Simulation summary

| Compound | Space group | Theory | Result |
|---|---|---|---|
| Sr₄PbTe₃Se₂ | Cm | PBEsol | ε∞ (isotropic average) 7.809; zero-frequency electronic refractive index (directional average) 2.795 |
| BaSrZn₂O₄ | Pmn2₁ | PBEsol | ε∞ (isotropic average) 4.453; zero-frequency electronic refractive index (directional average) 2.110 |
| Mg2In2BrCl5 | I4/mmm | PBEsol | ε∞ (isotropic average) 4.295; zero-frequency electronic refractive index (directional average) 2.072; birefringence n∥ − n⊥ relative to the optic axis -0.045 |
| Mg6TeS5 | Cm | r2SCAN | ε∞ (isotropic average) 4.035; zero-frequency electronic refractive index (directional average) 2.009 |